DFT (r2SCAN) gives the 193Ir Mössbauer spectrum of Ba2IrPt3Sb4 [P-4m2] an isomer shift against Ir metal (Ir) of -0.87 mm/s.
r²SCAN+rVV10 predicts that (NH4)2TcCl6 [Fm-3m] has a mean electron mass of 2.00 electron masses.